compound & space group & functional & remark & net magnetic moment [μB per formula unit] \\
\hline
Na3MoO4 (sodium molybdenum oxide) & No. 31 & r²SCAN+U+rVV10 & - & 0.00 \\
Hg3In2As4Se12 & No. 112 & r²SCAN+rVV10 & - & 0.00 \\
Sr3Fe2TeO9 & No. 164 & r²SCAN+U & - & 0.00 \\
SrRhF6 (strontium rhodium fluoride) & No. 166 & GGA-PBEsol & - & 1.00 \\
Mn3Al2Ge (manganese aluminum germanide) & No. 65 & r²SCAN & - & 0.00 \\
Re5Fe intermetallic & No. 65 & EV93 & another spin order may be lower & 1.71 \\
Cu2SnSe2S & Cmc21 & HSE06 & - & 0.00 \\
ZrMnCo2As2 & I-42d & r²SCAN & - & 3.0 \\
TlAgSi2O6 & C2/c & r²SCAN & - & 0.00 \\
MnFe3PtNi3 & Cm & GGA-PBEsol & not the ground state & 11.78 \\
TaVSi4 (tantalum vanadium silicide) & No. 181 & r²SCAN & - & 0.00 \\
CoPd4Ni3 intermetallic & No. 156 & HSE06 & another spin order may be lower & 6.17 \\